Computed values

- Zr2Ga3 (Fdd2): r2SCAN meta-GGA root mean square electron velocity on the Fermi surface 0.41 ×10⁶ m/s, Allen–Dynes logarithmically averaged phonon energy 17 meV, Allen–Dynes root-mean-square phonon frequency ω<sub>2</sub> 19 meV, electron-phonon coupling constant λ times mean square phonon energy 130 meV², phonon energy ħω where cumulative λ(ω) reaches λ/2 18 meV, ħω_max 31 meV
- tetragonal InPd<sub>2</sub>Y<sub>2</sub> (P4/mbm): r2SCAN meta-GGA root mean square electron velocity on the Fermi surface 0.45 ×10⁶ m/s, Allen–Dynes logarithmically averaged phonon energy 11 meV, Allen–Dynes root-mean-square phonon frequency ω<sub>2</sub> 13 meV, electron-phonon coupling constant λ times mean square phonon energy 62 meV², phonon energy ħω where cumulative λ(ω) reaches λ/2 11 meV, ħω_max 22 meV